{"formula": "Ba4AgAuO4F2", "sg": "C2/m", "xc": "SevenNet-0+D3(BJ) (machine-learned potential)", "unit cell volume (Z = 2) [Å³]": 557.4}
{"formula": "indium(III) antimonide", "xc": "r2SCAN+rVV10", "unit cell volume (8 atoms) [Å³]": 278.2}
{"formula": "Au₂GeO₂", "sg": "C2/c, monoclinic", "xc": "PBE", "unit cell volume (20 atoms) [Å³]": 339.6}
{"formula": "ordered In₀.₅Sc₀.₅N", "sg": "P3m1, trigonal", "xc": "PBEsol", "unit cell volume [Å³]": 141.8, "number of atoms in the cell": 12}
{"formula": "lead metaborate", "sg": "Ama2, orthorhombic", "xc": "r²SCAN", "unit cell volume (28 atoms) [Å³]": 278.0}
{"formula": "Ca₂PdH₄", "sg": "I4/mmm, tetragonal", "xc": "r²SCAN", "unit cell volume [Å³]": 173.9, "number of atoms in the cell": 14}
{"formula": "CsKCa2Bi2", "sg": "P4mm", "xc": "r²SCAN", "unit cell volume (6 atoms) [Å³]": 261.1, "volume per atom [Å³]": 43.52}
{"formula": "HfFeGe", "sg": "P6̄2m, hexagonal", "xc": "r²SCAN", "unit cell volume [Å³]": 140.2, "number of formula units Z": 3}
{"formula": "Os2B3", "sg": "P-6m2", "xc": "r²SCAN", "unit cell volume (10 atoms) [Å³]": 95.50}
{"formula": "InGa2NSb2", "sg": "Cm", "xc": "r²SCAN", "unit cell volume [Å³]": 280.6, "number of formula units Z": 2}
{"formula": "AlYAg2", "sg": "Fm-3m", "xc": "PBEsol", "unit cell volume (Z = 4) [Å³]": 305.8, "volume per atom [Å³]": 19.12}
{"formula": "Ge₂SnS₂Se", "sg": "Imm2, orthorhombic", "xc": "LDA", "unit cell volume (12 atoms) [Å³]": 254.0}
{"formula": "yttrium monoselenide", "sg": "P6₃/mmc, hexagonal", "xc": "r²SCAN", "unit cell volume [Å³]": 97.16, "number of formula units Z": 2}
{"formula": "silver bismuth disulfide", "sg": "P3₁21, trigonal", "xc": "r2SCAN+rVV10", "unit cell volume (12 atoms) [Å³]": 271.7}
{"formula": "WTi₂O₆", "sg": "P3̄1m, trigonal", "xc": "r²SCAN", "unit cell volume (9 atoms) [Å³]": 94.16}
{"formula": "Rb₂CdSnTe₄", "sg": "I4̄2m, tetragonal", "xc": "r²SCAN", "unit cell volume (Z = 2) [Å³]": 598.7}
{"formula": "Ag2Au3Sn", "sg": "P1", "xc": "r2SCAN+SOC", "unit cell volume [Å³]": 109.0, "number of formula units Z": 1, "volume per atom [Å³]": 18.17}
{"formula": "ZrMoSe₃Te", "sg": "P3m1, trigonal", "xc": "rev-vdW-DF2", "unit cell volume [Å³]": 141.3, "number of atoms in the cell": 6}
{"formula": "Sn₂SiGeO₈", "sg": "Pmmm, orthorhombic", "xc": "AM05", "unit cell volume (12 atoms) [Å³]": 129.7}
{"formula": "BaMnAs₂O₈", "sg": "C2/m, monoclinic", "xc": "PET-OMat-S (machine-learned potential)", "remark": "not the ground state", "unit cell volume (Z = 2) [Å³]": 355.7, "volume per atom [Å³]": 14.82}
{"formula": "anatase-type stannic oxide", "xc": "SG4", "unit cell volume [Å³]": 165.4, "number of formula units Z": 4, "volume per atom [Å³]": 13.79}
{"formula": "NbPtCu₄", "sg": "F4̄3m, cubic", "xc": "PBEsol", "unit cell volume (Z = 4) [Å³]": 306.2}
{"formula": "Co2Pd6Ni", "sg": "Fmmm", "xc": "EAM (force field)", "unit cell volume [Å³]": 493.2, "number of atoms in the cell": 36, "volume per atom [Å³]": 13.70}
{"formula": "BaCr₂Bi₂", "sg": "I4/mmm, tetragonal", "xc": "r2SCAN+rVV10", "unit cell volume [Å³]": 284.8, "number of atoms in the cell": 10}
{"formula": "BaSrHfSnO₆", "sg": "F4̄3m, cubic", "xc": "MACE-MPA-0 (machine-learned potential)", "unit cell volume [Å³]": 573.5, "number of formula units Z": 4}
{"formula": "Ta3Nb3Mo2", "sg": "R-3m", "xc": "r²SCAN", "unit cell volume (hexagonal axes) [Å³]": 415.4, "number of formula units Z": 3}
{"formula": "Hf₂ZrAlC₄", "sg": "Pmmm, orthorhombic", "xc": "vdW-DF2", "unit cell volume (Z = 1) [Å³]": 102.5}
{"formula": "rubidium tin bromide", "sg": "R3c, rhombohedral", "xc": "r2SCAN+rVV10", "unit cell volume (hexagonal axes, Z = 6) [Å³]": 1104}
{"formula": "CsRbTeCl2F4", "sg": "P-1", "xc": "r²SCAN", "unit cell volume [Å³]": 465.8, "number of atoms in the cell": 18}
{"formula": "InCuS₂", "sg": "P3m1, trigonal", "xc": "PET-OMAD-S (machine-learned potential)", "unit cell volume [Å³]": 75.52, "number of atoms in the cell": 4, "volume per atom [Å³]": 18.88}
{"formula": "LaScTa2S8", "sg": "Cm", "xc": "PET-OMat-S (machine-learned potential)", "unit cell volume (24 atoms) [Å³]": 591.6}
{"formula": "NiAuF6", "sg": "R-3", "xc": "HSE06", "unit cell volume (hexagonal axes) [Å³]": 318.7, "number of atoms in the cell": 24}